DFT results

Crystal, Space group, Theory, Remark, Result
Ba7AuBi2O2, I4/mmm, r2SCAN+rVV10, -, magnetic moment 0.00 μB per formula unit
Ti2BO4, Fd-3m, PBE, -, magnetic moment 0.00 μB per formula unit
MgTaNb2, P4/nmm, r2SCAN+rVV10, -, magnetic moment 0.00 μB per formula unit
Al3BO6, Pmn2_1, r2SCAN, -, total magnetic moment per formula unit 0.00 μB
NbFe2Te3, P21/m, HSE06, -, total spin moment 4.81 μB per formula unit
HoCoFeCl7, P-1, r2SCAN+U+rVV10, 4f moments left out; the magnetic order is undecided, magnetic moment 7.0 μB per formula unit
Hf2Al, P6_3/mmc, r2SCAN, -, total magnetization per formula unit 0.00 Bohr magnetons
Pd2CoNi, P3m1, PBEsol, another spin order may be lower, total magnetic moment 3.25 μB per formula unit
Cd3ZnO4, R32, r2SCAN+rVV10, -, net magnetic moment 0.00 μB/formula unit
LaFeNi4, Cmmm, r2SCAN, -, total magnetic moment 4.19 μB/formula unit
cubic terbium dihydride, -, PBEsol, not the ground state, net magnetic moment 5.90 μB/formula unit
NaSc(CO3)2, R-3, r2SCAN, -, total magnetic moment 0.00 μB/formula unit
Mg10Zn10Ge2Si18AsN39, P1, r2SCAN, -, net magnetic moment 0.00 μB per formula unit
VCr3Rh12, P4/mmm, r2SCAN, -, total magnetic moment per formula unit 0.00 μB
Hf4GaP, P4/mcc, r2SCAN, -, magnetic moment 0.00 μB per formula unit
BaZnSnSe4, Cc, r2SCAN, -, total magnetic moment 0.00 μB/formula unit
W9Al, P4/m, r2SCAN, -, total spin moment 0.00 μB/formula unit
Hf6Fe16Si7, Fm-3m, r2SCAN, -, net magnetic moment 0.00 μB/formula unit
CuPdAsSe2, P2_1/c, r2SCANh, -, total magnetic moment per formula unit 0.00 μB
KNa2BN2, I4/mmm, r2SCAN, -, net magnetic moment 0.00 μB per formula unit
PdP2O6, Pmna, r2SCAN+rVV10, -, magnetic moment per formula unit 0.00 μB
Fe2W2MoO12, P-1, r2SCAN+U, -, magnetic moment per formula unit 0.00 μB
Cr2InAs3, Cmc21, r2SCAN+rVV10, -, total magnetization per formula unit 0.00 Bohr magnetons
LiSmS2, R-3m, HSE06, other calculations of this phase find no net moment, net moment 5.0 μB/formula unit